First-principles data

[r2SCAN meta-GGA] RaBe2N2 in I4/mcm: calculated density = 6.34 g/cm³, formation energy with respect to competing phases = -89 meV atom⁻¹, crystal binding energy relative to isolated atoms = 4.77 eV atom⁻¹
[DFT (PBEsol)] ordered Ba0.5Sr0.5 in P4/mmm: density of states N(E) averaged over approximately E_F ± 0.4 eV = 1.560 states/eV per atom, ΔE_mix vs. Fm-3m Sr and Fm-3m Ba = 7.973 meV atom⁻¹
[r²SCAN+U] HgFe2TaO6 (mercury iron tantalum oxide) in P-1: calculated density = 5.80 g/cm³, formation energy with respect to competing phases = 80 meV atom⁻¹
[DFT (PBE)] GdCrBeB6 (gadolinium chromium beryllium boride) in Imm2: shear modulus G = 156 GPa, elastic modulus = 371 GPa
[r²SCAN+rVV10] CsAgHgSe2 (cesium silver mercury selenide) in Cmme: calculated density = 6.96 g/cm³, formation energy with respect to competing phases = 24 meV atom⁻¹, crystal binding energy relative to isolated atoms = 2.66 eV atom⁻¹
[DFT (PBE)] Tl3LaBr6 (thallium lanthanum bromide) in Pmc2_1: E_f = -1.3 eV atom⁻¹
[DFT (PBEsol)] BaGaSnH (barium gallium tin hydride) in P3m1: isotropic shear modulus μ (Hill approximation) = 32.50 GPa, E_VRH = 77.60 GPa, second-order elastic constant C11 = 109.7 GPa, second-order elastic constant C12 = 22.66 GPa, second-order elastic constant C13 = 23.07 GPa
[r²SCAN+U] scandium chromate in R32: calculated density = 2.49 g/cm³, formation energy with respect to competing phases = -48 meV atom⁻¹
[r2SCAN meta-GGA] Li5GaS4 in P21/m: calculated density = 2.30 g/cm³, formation energy with respect to competing phases = 15 meV atom⁻¹, crystal binding energy relative to isolated atoms = 3.62 eV atom⁻¹
[rev-vdW-DF2] cubic perovskite thallium cadmium fluoride: E_f = -2.1 eV atom⁻¹
[r2SCAN meta-GGA] TlBiS2 in R-3m: computed direct band gap = 0.727 eV; vs experiment: band gap = 0.4 eV
[r²SCAN+U] BeFe2Te4O12 in I-42d: maximum magnetic moment on an individual atom = 3.78 μB, saturation magnetic polarisation J_s = 0.00 T, FM stabilisation energy against the most favourable competing order = -8 meV per magnetic atom
[r2SCAN meta-GGA] olivine YNaGeO4: calculated density = 4.27 g/cm³, formation energy with respect to competing phases = -39 meV atom⁻¹, crystal binding energy relative to isolated atoms = 5.61 eV atom⁻¹; vs experiment: YNaGeO4 (γ-Ca2SiO4 type, Pna21): density = 4.15 g/cm³ (single crystal, X-ray density, X-ray diffraction)
[r2SCAN meta-GGA] MgTiN2 in Pmmn: total magnetic moment per atom = 0.0 μB per atom
[derived from HSE06 and from r²SCAN's bands with HSE06's correction to the gap (with spin-orbit coupling)] NaLiS (sodium lithium sulfide) in P4/nmm, temperature: 300, carriers: holes, doping: 19: computed band-gap energy (incl. SOC) = 4.17 eV
[DFT (PBEsol)] ordered AlAs0.75Sb0.25 in R3m: E_f = -0.3 eV atom⁻¹
[PBE+SOC] AlB2-type hafnium diboride: density of states N(E) averaged over approximately E_F ± 0.2 eV = 0.099 states/eV per atom
[r2SCAN meta-GGA] Pt2OsS6 (platinum osmium sulfide) in C2/m: calculated density = 8.11 g/cm³, formation energy with respect to competing phases = 151 meV atom⁻¹, crystal binding energy relative to isolated atoms = 4.45 eV atom⁻¹, density of states at the Fermi energy = 0.46 per eV per atom
[r2SCAN meta-GGA] AgCuO2 (silver copper oxide) in P6_3/mmc, (10-10) surface: E_surf = 0.8 J/m²
[r2SCAN meta-GGA] Ba5O6 in Cm: atomic volume = 20 Å³ per atom
[r²SCAN+rVV10] ZrCl3 in P3112: E_f = -2.1 eV atom⁻¹; vs experiment: ZrCl3 (phase not stated): formation enthalpy = -170.7 kcal/mol (298 K)
[r²SCAN+rVV10] K2CaSc2S5 in R3m: relative mass loss Δm/m_0 for the first S removal step = 17.4 %
[HSE06 hybrid DFT] clinopyroxene FeLiSi2O6 in C2/c: computed energy band gap = 4.2 eV
[r2SCAN meta-GGA] Cs3SbF6 in R3: total magnetic moment per atom = 0.0 μB per atom
[r2SCAN meta-GGA] NiGaGe (nickel gallium germanide) in Cmce, no spin: calculated density = 7.73 g/cm³, crystal binding energy relative to isolated atoms = 4.03 eV atom⁻¹, density of states at the Fermi energy = 0.307 per eV per atom
[RPBE] copper in Fm-3m, +0.75% biaxial strain in the (001) plane: computed energy band gap = 0.0 eV; vs experiment: unstrained Cu (Fm-3m): band gap = 0 eV (a metal, no gap)
[DFT (PBE)] BaHfS3 in Pnma: calculated density = 5.51 g/cm³, formation energy with respect to competing phases = -20 meV atom⁻¹, crystal binding energy relative to isolated atoms = 5.36 eV atom⁻¹
[DFT (PBE)] V5SnC3H in Pmn2_1: shear modulus G = 108 GPa, elastic modulus = 276 GPa
[B3PW91] alpha-GeTe in R3m, +2.4% biaxial strain in the (0001) plane, other dimensions held: computed energy band gap = 1.2 eV; vs experiment: unstrained GeTe (R3m): optical gap = 0.5 eV
[HSE06 hybrid DFT] Sr2OI3 in I4/m: computed energy band gap = 0.0 eV
[HSE06 hybrid DFT] BaNdO4B in Pm (remark: 4f levels left out): computed minimum vertical gap between the valence and conduction bands = 4.83 eV
[DFT (PBE)] VWCN in P3m1: E_f = -0.6 eV atom⁻¹